We ran PBEsol+DMFT on trigonal Pb2VMo2Se10 in P-3m1 (using the Sn2VMo2Se10 cell parameters) and found that its Sommerfeld coefficient is 42.45 mJ/(mol K²).

We ran PBEsol+DMFT on tetragonal ZnPtNi2N in P4/mmm and found that its Sommerfeld coefficient is 10.625 mJ/(mol K²).

We ran PBEsol+DMFT on trigonal Zr3VIn2C2 in P3m1 and found that its Sommerfeld coefficient is 9.320 mJ/(mol K²).

We ran PBEsol+DMFT on the tetragonal RhCo (110) surface in I41/amd (thickness t = 10.2 Å) and found that its Sommerfeld coefficient is 30.92 mJ/(mol K²).

When orthorhombic MoIrGeSi in Cmmm is calculated with PBEsol+DMFT, the Sommerfeld coefficient is 5.556 mJ/(mol K²).

When tetragonal Ba3Cu2O6 in I4/mmm is calculated with PBEsol+DMFT, the Sommerfeld coefficient is 18.44 mJ/(mol K²).

When tetragonal Ru4RhAl5 in P4/mmm is calculated with PBEsol+DMFT, the Sommerfeld coefficient is 18.68 mJ/(mol K²).

We ran PBEsol+DMFT on orthorhombic AgNi2Pd2Sn in Imm2 and found that its Sommerfeld coefficient is 39.360 mJ/(mol K²).

We ran PBEsol+DMFT on FeNiP in P-62m (+3.6% shear strain between [11-20] and [0001]) and found that its Sommerfeld coefficient is 33.51 mJ/(mol K²).

When tetragonal Fe4Al3 in I4/mmm (+1.5% strain applied along the [001] axis) is calculated with PBEsol+DMFT, the Sommerfeld coefficient is 188.93 mJ/(mol K²).

When tetragonal NiAg2Si in I4/mmm is calculated with PBEsol+DMFT, the Sommerfeld coefficient is 4.820 mJ/(mol K²).

When Ti4CoCu in P4/mmm is calculated with PBEsol+DMFT, the Sommerfeld coefficient is 13.356 mJ/(mol K²).

When CaRh2Zn2B in P4/mmm is calculated with PBEsol+DMFT, the Sommerfeld coefficient is 5.340 mJ/(mol K²).

We ran PBEsol+DMFT on a (10-10)-cut slab of CrIr5 (t_film ≈ 12 Å, surface ∥ parent {11-20}_hex, Co replacing the outermost Ir) and found that its Sommerfeld coefficient is 87.42 mJ/(mol K²).

We ran PBEsol+DMFT on trigonal WVSe3Te in P3m1 and found that its Sommerfeld coefficient is 20.064 mJ/(mol K²).

We ran PBEsol+DMFT on tetragonal SrCo2As2 in I4/mmm and found that its Sommerfeld coefficient is 26.730 mJ/(mol K²).

We ran PBEsol+DMFT on tetragonal RhAu2Zn3 in P4/mmm and found that its Sommerfeld coefficient is 3.606 mJ/(mol K²).

When LaPdSn2Si in I4mm is calculated with PBEsol+DMFT, the Sommerfeld coefficient is 3.340 mJ/(mol K²).

We ran PBEsol+DMFT on the tetragonal Zr5MoRh4 (110) surface in P4/mmm (thickness t = 4.7 Å) and found that its Sommerfeld coefficient is 19.93 mJ/(mol K²).

When MgLa3Fe in Pm-3m is calculated with PBEsol+DMFT, the Sommerfeld coefficient is 14.360 mJ/(mol K²).

When tetragonal TaRu2Al5 in I4/mmm is calculated with PBEsol+DMFT, the Sommerfeld coefficient is 10.344 mJ/(mol K²).

When tetragonal V3Ta2NbC6 in P4mm is calculated with PBEsol+DMFT, the Sommerfeld coefficient is 14.84 mJ/(mol K²).

When tetragonal Sc3Pd2Ru in P4/mmm is calculated with PBEsol+DMFT, the Sommerfeld coefficient is 9.672 mJ/(mol K²).

We ran PBEsol+DMFT on cubic TiAu2Zn in Fm-3m and found that its Sommerfeld coefficient is 5.832 mJ/(mol K²).